Computed values

r²SCAN+rVV10 run on C6H7NO2S in Pc, self-trapped hole finished: trapping energy = 0.33 eV
r2SCAN meta-GGA run on BaZrO3 in R-3c, self-trapped hole finished: trapping energy = 0.37 eV, level above valence band = 1.35 eV, distortion energy = 0.98 eV, hopping barrier = 0.07 eV
r2SCAN meta-GGA run on Ag2CdSiS4 in Pmn21, self-trapped electron (remark: no self-trapped carrier was found) finished: trapping energy = 0.00 eV
r2SCAN meta-GGA run on Ag2Zr(SeO3)2F2 in Cmce, self-trapped hole finished: trapping energy = 0.61 eV, level above valence band = 1.49 eV, distortion energy = 0.88 eV, hopping barrier = 0.25 eV
r2SCAN meta-GGA run on barium tetragermanate-type BaSi4O9 in P321, self-trapped electron finished: trapping energy = 0.01 eV
r2SCAN meta-GGA run on YAl7N8 in Cm, self-trapped electron (remark: no self-trapped carrier was found) finished: trapping energy = 0.00 eV
r2SCAN meta-GGA run on chalcopyrite CuBSe2, self-trapped hole (remark: no self-trapped carrier was found) finished: trapping energy = 0.00 eV
r2SCAN meta-GGA run on ordered Cd0.5Zn0.5O in Pna21, self-trapped hole (remark: no self-trapped carrier was found) finished: trapping energy = 0.00 eV
r²SCAN+rVV10 run on ScSiTe3 in P-31m, self-trapped electron (remark: no self-trapped carrier was found) finished: trapping energy = 0.00 eV
r2SCAN meta-GGA run on Bi2Si3O9 in P63/m, self-trapped electron finished: trapping energy = 0.46 eV, level below conduction band = 1.81 eV, distortion energy = 1.35 eV
r2SCAN meta-GGA run on In6WO12 in R-3, self-trapped electron (remark: no self-trapped carrier was found) finished: trapping energy = 0.00 eV
r2SCAN meta-GGA run on Mg6SnO8 in Fm-3m, self-trapped electron (remark: The perfect crystal gains by a distortion that a defect or a carrier set off in another calculation, so it is probably unstable at 0 K, and these numbers are for the undistorted form; no self-trapped carrier was found) finished: trapping energy = 0.00 eV
r²SCAN+rVV10 run on orthorhombic GeS2, self-trapped electron finished: trapping energy = 0.39 eV, level below conduction band = 1.42 eV, distortion energy = 1.03 eV
r2SCAN meta-GGA run on beta-RbSmMo2O8, self-trapped hole finished: trapping energy = 0.86 eV, level above valence band = 2.36 eV, distortion energy = 1.50 eV
r2SCAN meta-GGA run on Mg2SnSiP4 in I-4, self-trapped electron (remark: no self-trapped carrier was found) finished: trapping energy = 0.00 eV
r2SCAN meta-GGA run on CaBi2O4 in C2/m, self-trapped hole finished: trapping energy = 0.43 eV, level above valence band = 1.22 eV, distortion energy = 0.79 eV, hopping barrier = 0.06 eV
r2SCAN meta-GGA run on ordered ZnSn0.5Si0.5P2 in I-4, self-trapped electron (remark: no self-trapped carrier was found) finished: trapping energy = 0.00 eV
r2SCAN meta-GGA run on RuSi4P4 in P1, self-trapped electron (remark: no self-trapped carrier was found) finished: trapping energy = 0.00 eV
r²SCAN+rVV10 run on ZnIn2Se2S2 in P1, self-trapped hole (remark: no self-trapped carrier was found) finished: trapping energy = 0.00 eV
r2SCAN meta-GGA run on skutterudite Ge3Ir2S3, self-trapped electron (remark: no self-trapped carrier was found) finished: trapping energy = 0.00 eV
r2SCAN meta-GGA run on normal spinel Mg2TiO4 in Fd-3m, self-trapped electron finished: trapping energy = 1.04 eV, level below conduction band = 2.15 eV, distortion energy = 1.11 eV, hopping barrier = 0.40 eV
r2SCAN meta-GGA run on AgBSe2 in I-42d, self-trapped electron (remark: no self-trapped carrier was found) finished: trapping energy = 0.00 eV
r²SCAN+rVV10 run on SiAsTe3 in R-3, self-trapped electron (remark: no self-trapped carrier was found) finished: trapping energy = 0.00 eV
r2SCAN meta-GGA run on zircon-type ScPO4, self-trapped hole finished: trapping energy = 0.40 eV, level above valence band = 1.37 eV, distortion energy = 0.97 eV, hopping barrier = 0.13 eV
r2SCAN meta-GGA run on CuZn2AlS4 in I-42m, self-trapped hole (remark: no self-trapped carrier was found) finished: trapping energy = 0.00 eV
r²SCAN+rVV10 run on hexagonal GaTe in P63/mmc, self-trapped electron (remark: no self-trapped carrier was found) finished: trapping energy = 0.00 eV
r2SCAN meta-GGA run on BaSb2B2O7 in R32, self-trapped hole finished: trapping energy = 0.18 eV, level above valence band = 1.33 eV, distortion energy = 1.15 eV
r²SCAN+rVV10 run on ordered Ga0.5Al0.5Sb in I-42d, self-trapped electron (remark: no self-trapped carrier was found) finished: trapping energy = 0.00 eV
r²SCAN+rVV10 run on ordered Mg0.125Cd0.875Te in F-43m, self-trapped electron (remark: no self-trapped carrier was found) finished: trapping energy = 0.00 eV
r²SCAN+rVV10 run on chalcopyrite AgGaSe2 in I-42d, self-trapped electron (remark: no self-trapped carrier was found) finished: trapping energy = 0.00 eV
r²SCAN+rVV10 run on RhSF in P3m1, self-trapped electron (remark: no self-trapped carrier was found) finished: trapping energy = 0.00 eV
r²SCAN+rVV10 run on SiSe2 in I4/mcm, self-trapped hole (remark: no self-trapped carrier was found) finished: trapping energy = 0.00 eV